rhombohedral BaSnS3 (R-3c, No. 167) | r²SCANh+SOC | conventional cell volume (hexagonal axes, 30 atoms) 754.8 Å³ | volume per atom 25.16 Å³
cubic Zn4OS3 (P-43m, No. 215) | SevenNet-0 (machine-learned potential) | conventional cell volume 144.0 Å³ | number of atoms in the cell 8
orthorhombic RbLiPu2Se4 (Cmcm, No. 63) | r²SCAN+rVV10 | conventional cell volume (32 atoms) 897.0 Å³
In3Ga2AlN6 (P3m1) | PBEsol | conventional cell volume 158.8 Å³ | number of formula units Z 1
cubic Ca3VO4 (Pm-3m, No. 221) | PBEsol | conventional cell volume (Z = 1) 99.11 Å³
MgLiP (Pnma) | MACE-MPA-0 (machine-learned potential) | conventional cell volume (Z = 4) 193.1 Å³ | volume per atom 16.09 Å³
rhombohedral BaAuO2 (R-3m, No. 166) | SevenNet-l3i5 (machine-learned potential) | conventional cell volume (hexagonal axes) 286.0 Å³ | number of formula units Z 3 | volume per atom 23.83 Å³
orthorhombic HgMg3Te4 (Amm2, No. 38) | CHGNet 0.3.0 (machine-learned potential) | conventional cell volume 558.4 Å³ | number of formula units Z 2